Computed values

Formula, Case, Functional, Number of unpaired electrons outside 4f shells in charge state +1, Number of unpaired electrons outside 4f shells in charge state 0, Number of unpaired electrons outside 4f shells in charge state -1, Number of unpaired electrons outside 4f shells in charge state -2, Number of unpaired electrons outside 4f shells in charge state -3
α-neodymium metaborate, zirconium replacing neodymium, r2SCAN with HSE06 band edges, 0.00, 1, 0.00, 1, 0.00